- V₄N₂AsSb [P6̄m2], fixed Ti₄N₂AsSb cell: PBEsol+DMFT γel 34.984 mJ/(mol K²)